Simulation summary

When SrCoPdGa [P21/m] (2 + 2 superlattice) is calculated with PBEsol+DMFT, the maximum PM-phase persistent d-shell moment is 0.878 Bohr magnetons, the largest instantaneous d-shell moment m_inst is 1.558 Bohr magnetons and the quasiparticle mass renormalisation is 2.462. When Mn3Nb2Sc [P4/mmm] is calculated with PET-OMat-S (machine-learned potential), the lowest zone-center optical phonon frequency (negative if imaginary) is 88.88 1/cm. We ran r2SCAN+U on α-PbNiSe2O6 and found that its Se 4p electron count per atom (filled states) is 2.1, its VBM-referenced center of mass of the occupied Se 4p partial DOS is -4.91 eV, its O 2p electron count per atom (filled states) is 4.9 and its VBM-referenced center of mass of the occupied O 2p partial DOS is -2.87 eV. When γ-lithium orthothiophosphate is calculated with DFT (r2SCAN) (remark: signs depend on the cell's orientation), the ionic part of the EO coefficient r42 is 0.22 pm/V, the ionic part of the EO coefficient r51 is 0.21 pm/V, the ionic part of the EO coefficient r13 is 0.30 pm/V, the ionic part of the EO coefficient r23 is 0.49 pm/V and the ionic part of the EO coefficient r33 is -0.96 pm/V. When holes in the valence band of β-Al2Ca3N4 is calculated with r2SCAN with spin–orbit coupling, the (S²σ/τ)_max at T = 300 K is 9.0 ×10¹⁰ W/(m K² s), the (S²σ/τ)_max at T = 600 K is 20 ×10¹⁰ W/(m K² s) and the (S²σ/τ)_max at T = 900 K is 30 ×10¹⁰ W/(m K² s). We ran hybrid DFT (HSE06) on the (10-1) facet of lanthanum monosilicate (La2SiO5) [C2/c] (top layer half a plane of O, then O, from the bulk band edges) and found that its surface electron affinity χ is 0.56 eV. We ran DFT (r2SCAN) on Rh5RuTa4 [P-1] and found that its Ta 5d contribution to N(EF) in states per eV per Ta atom is 0.91, its Ru 4d contribution to N(EF) in states per eV per Ru atom is 0.42 and its Rh 4d contribution to N(EF) in states per eV per Rh atom is 0.49. In the lab, YAl3(BO3)4 (R32) shows a linear thermal expansion coefficient of 12.5 10⁻⁶/K (single crystal, along c). We ran DFT (r2SCAN) on YAB (yttrium aluminum borate) and found that its orientation-averaged linear expansion coefficient α(300 K) is 4.3 ×10⁻⁶ K⁻¹, its mean coefficient of linear thermal expansion from 300 to 1000 K is 5.9 ×10⁻⁶ K⁻¹, its fully quasi-harmonic thermal expansion coefficient at 300 K is 4.3 ×10⁻⁶ K⁻¹, its average Gruneisen parameter at 300 K is 0.91, its thermal pressure coefficient γV at 300 K is 2.4 MPa/K and its relative volume increase due to zero-point motion is 0.86 % of volume. When NiY6As2 [P-62m] is calculated with DFT (r2SCAN), the bare plasma frequency ωpl is 2.22 eV, the root-mean-square Fermi velocity is 3.01 ×10⁵ m/s, the electrical resistivity times electron MFP is 31.2 ×10⁻¹⁶ Ω m², the minimum plasma energy ħω_p is 1.39 eV, the maximum Drude plasma frequency is 3.30 eV and the figure of merit ρλ along the optimal transport axis is 14.4 ×10⁻¹⁶ Ω m². When HfLa3Cs3S8 [R-3m] is calculated with r2SCAN+rVV10, the effective mass of electrons is 0.65 m0. When AlSi2As [R3m] is calculated with DFT (r2SCAN), the enthalpy of formation is -0.28 eV atom⁻¹. When MnCo2Al4 [P4/mmm] is calculated with DFT (r2SCAN) (remark: not the ground state; doubtful), the net magnetic moment μ is 0.33 μB per atom. When Tc4MoLa5LiKO18 [P2_1] is calculated with hybrid DFT (HSE06), the density is 6.68 g/cm^3 and the decomposition energy (negative if stable) is 24 meV/atom. When AuScGe [P6_3mc] is calculated with DFT (r2SCAN), the density of states at the Fermi energy is 0.14 per eV per atom. When N on O's site in MgZn4O5 [P3m1] (site 1b at 1/3 2/3 0.42, in the growth that favours it most) is calculated with r2SCAN with HSE06 band edges, the E_f(q = +1, EF = E_VBM) is 2.42 eV, the E_f(q = 0, EF = E_VBM) is 2.34 eV and the E_f(q = -1, EF = E_VBM) is 3.95 eV. When ZnMgSiO4 [Pnma] is calculated with DFT (r2SCAN), the calculated minimum vertical gap between the valence and conduction bands is 4.04 eV.